First-principles data

Formula, Space group, Method, Result
MnGeBr₄, #12, r2SCAN+U+rVV10, avg. Bader charge (Mn) 1.35 e; avg. Bader charge (Ge) 1.00 e; avg. Bader charge (Br) -0.59 e
La₄CoAg₃, #123, r²SCAN, avg. Bader charge (La) 1.23 e; avg. Bader charge (Co) -1.25 e; avg. Bader charge (Ag) -1.23 e
SrCoSbO₅, #15, r2SCAN+U, avg. Bader charge (Sr) 1.66 e; avg. Bader charge (Co) 1.66 e; avg. Bader charge (Sb) 3.10 e; avg. Bader charge (O) -1.28 e
Mg3ZrIn4, I4/mmm, r²SCAN, avg. Bader charge (Mg) 1.47 e; avg. Bader charge (Zr) 0.78 e; avg. Bader charge (In) -1.29 e
ScCo₄Sb₂, #136, r²SCAN, avg. Bader charge (Sc) 1.55 e; avg. Bader charge (Co) -0.05 e; avg. Bader charge (Sb) -0.67 e
TiPd₄Cu, #12, r²SCAN, avg. Bader charge (Ti) 1.59 e; avg. Bader charge (Pd) -0.43 e; avg. Bader charge (Cu) 0.13 e
LaPdSn₃, #31, r²SCAN, avg. Bader charge (La) 1.46 e; avg. Bader charge (Pd) -0.95 e; avg. Bader charge (Sn) -0.17 e
SrGa2SiO6, C2/c, r²SCAN, avg. Bader charge (Sr) 1.67 e; avg. Bader charge (Ga) 1.97 e; avg. Bader charge (Si) 3.33 e; avg. Bader charge (O) -1.49 e
La₂ScPt₄Ge₃, #115, r²SCAN, avg. Bader charge (La) 1.62 e; avg. Bader charge (Sc) 1.55 e; avg. Bader charge (Pt) -1.26 e; avg. Bader charge (Ge) 0.09 e
Zr₆Pd₁₆Al₇, #225, r²SCAN, avg. Bader charge (Zr) 1.64 e; avg. Bader charge (Pd) -1.39 e; avg. Bader charge (Al) 1.77 e
Ca₄Ir, #141, r²SCAN, avg. Bader charge (Ir) -3.51 e
Fe(N₂H₄)(PO₄), #56, r²SCAN, avg. Bader charge (Fe) 1.92 e; avg. Bader charge (P) 3.88 e; avg. Bader charge (O) -1.50 e; avg. Bader charge (N) -0.81 e; avg. Bader charge (H) 0.46 e
Sr₅Ge₂As, #140, r²SCAN, avg. Bader charge (Sr) 1.26 e; avg. Bader charge (Ge) -1.90 e; avg. Bader charge (As) -2.16 e
ScTi₄S₈, #166, r²SCAN, avg. Bader charge (Sc) 1.82 e; avg. Bader charge (Ti) 1.77 e; avg. Bader charge (S) -1.11 e
K₂Mg₃S₄, #13, r2SCAN+rVV10, avg. Bader charge (K) 0.84 e; avg. Bader charge (Mg) 1.66 e; avg. Bader charge (S) -1.67 e
Hf₂ZrN, #65, r²SCAN, avg. Bader charge (Hf) 0.49 e; avg. Bader charge (Zr) 1.03 e; avg. Bader charge (N) -2.00 e
Mg₆PdCu, #139, r²SCAN, avg. Bader charge (Mg) 0.85 e; avg. Bader charge (Pd) -3.15 e; avg. Bader charge (Cu) -1.93 e
YRuPtSi₂, #119, r²SCAN, avg. Bader charge (Y) 1.77 e; avg. Bader charge (Ru) -0.87 e; avg. Bader charge (Pt) -1.67 e; avg. Bader charge (Si) 0.38 e
MnFe₃(PO₄)₄, #31, r2SCAN+U, avg. Bader charge (Mn) 1.94 e; avg. Bader charge (Fe) 2.03 e; avg. Bader charge (P) 3.88 e; avg. Bader charge (O) -1.47 e
Rb₂PO₃F, #62, r²SCAN, avg. Bader charge (Rb) 0.89 e; avg. Bader charge (P) 3.83 e; avg. Bader charge (O) -1.58 e; avg. Bader charge (F) -0.87 e
Fr₂LiCmBr₆, #225, r2SCAN+rVV10, avg. Bader charge (Fr) 0.87 e; avg. Bader charge (Li) 0.91 e; Bader partial charge averaged over Cm sites 1.92 e; avg. Bader charge (Br) -0.76 e
La₆Ti₃S₁₄, #143, r²SCAN, avg. Bader charge (La) 1.94 e; avg. Bader charge (Ti) 1.71 e; avg. Bader charge (S) -1.20 e
AuInGeS₃, #63, r²SCAN, avg. Bader charge (Au) 0.07 e; avg. Bader charge (In) 1.44 e; avg. Bader charge (Ge) 0.91 e; avg. Bader charge (S) -0.81 e
Sr₂GaSn₂, #12, r²SCAN, avg. Bader charge (Sr) 1.33 e; avg. Bader charge (Ga) -0.44 e; avg. Bader charge (Sn) -1.11 e
SrY₃Ru, #194, r²SCAN, avg. Bader charge (Sr) 1.01 e; avg. Bader charge (Y) 0.58 e; avg. Bader charge (Ru) -2.73 e
Au₈InSb₂, #2, r²SCAN, avg. Bader charge (Au) -0.26 e; avg. Bader charge (In) 0.74 e; avg. Bader charge (Sb) 0.65 e
NiAlCrO₄, #91, r2SCAN+U, avg. Bader charge (Ni) 1.32 e; avg. Bader charge (Al) 2.56 e; avg. Bader charge (Cr) 1.88 e; avg. Bader charge (O) -1.44 e
Ti2V3Al2, C2/m, r²SCAN, avg. Bader charge (Ti) 0.84 e; avg. Bader charge (V) -0.18 e; avg. Bader charge (Al) -0.58 e
TaFe3, Fm-3m, r²SCAN, avg. Bader charge (Ta) 0.92 e; avg. Bader charge (Fe) -0.31 e
Ca₂Pd₅Zn₂Ga, #127, r²SCAN, avg. Bader charge (Ca) 1.38 e; avg. Bader charge (Pd) -0.69 e; avg. Bader charge (Zn) 0.16 e; avg. Bader charge (Ga) 0.37 e
Y₈BTe₄Se₃, #166, r2SCAN+rVV10, avg. Bader charge (Y) 1.68 e; avg. Bader charge (B) -2.63 e; avg. Bader charge (Te) -1.45 e; avg. Bader charge (Se) -1.66 e
CaMg₂Au₂, #139, r²SCAN, avg. Bader charge (Ca) 1.46 e; avg. Bader charge (Mg) 1.48 e; avg. Bader charge (Au) -2.21 e